DFT results

crystal  space group  method  result
Ag2LaSiSn  I4mm  r2SCAN meta-GGA  C11 138 GPa; C12 49.8 GPa; C13 62.2 GPa; C33 129 GPa; C44 56.6 GPa; C66 40.0 GPa
AlCr2S6Sc  R3  r2SCAN meta-GGA  C11 163 GPa; C12 63.0 GPa; C13 68.5 GPa; C33 158 GPa; C44 64.3 GPa; C14 -9.9 GPa
Co2Fe3Rh  P4/mmm  r2SCAN meta-GGA  C11 294 GPa; C12 152 GPa; C13 158 GPa; C33 294 GPa; C44 138 GPa; C66 135 GPa
BrCl2CsPb  P4/mbm  r2SCAN+rVV10  C11 33.8 GPa; C12 19.7 GPa; C13 13.5 GPa; C33 62.2 GPa; C44 6.1 GPa; C66 14.2 GPa
TaNbMo  Fmm2  r2SCAN meta-GGA  C11 340 GPa; C12 146 GPa; C13 166 GPa; C22 271 GPa; C23 172 GPa; C33 326 GPa
Ir2RuZn  P4/mmm  r2SCAN meta-GGA  C11 562 GPa; C12 108 GPa; C13 201 GPa; C33 342 GPa; C44 144 GPa; C66 148 GPa
Ge3La2Rh4Sb  P-4m2  r2SCAN meta-GGA  C11 195 GPa; C12 91.7 GPa; C13 117 GPa; C33 185 GPa; C44 57.6 GPa; C66 48.0 GPa
Re4Al11  P-1  r2SCAN meta-GGA  C45 -2.9 GPa; C46 3.9 GPa; C56 -11.6 GPa
Ba8O18Pt4Sc3  Pm-3m  r2SCAN meta-GGA  C11 209 GPa; C12 65.9 GPa; C44 46.2 GPa
CNGS (CNGS)  -  r2SCAN meta-GGA  C11 159 GPa; C12 76.8 GPa; C13 79.6 GPa; C33 228 GPa; C44 31.1 GPa; C14 0.1 GPa
Na2O3Zn2  P21/c  r2SCAN meta-GGA  C44 32.4 GPa; C55 31.6 GPa; C66 37.7 GPa; C15 7.2 GPa; C25 4.2 GPa; C35 3.8 GPa
β-magnesium sulfate  -  r2SCAN meta-GGA  C44 41.7 GPa; C55 55.0 GPa; C66 58.1 GPa
monoclinic copper niobate  P21/c  r2SCAN meta-GGA  C11 254 GPa; C12 96.6 GPa; C13 80.4 GPa; C22 179 GPa; C23 80.7 GPa; C33 167 GPa
AgAu2  Cmcm  r2SCAN meta-GGA  C11 155 GPa; C12 126 GPa; C13 124 GPa; C22 155 GPa; C23 126 GPa; C33 157 GPa
ordered Sr0.25Ca0.75HfO3  Pm  r2SCAN meta-GGA  C46 -1.1 GPa
CuPd3Zn4  P4/mmm  r2SCAN meta-GGA  C11 189 GPa; C12 127 GPa; C13 147 GPa; C33 164 GPa; C44 90.0 GPa; C66 74.5 GPa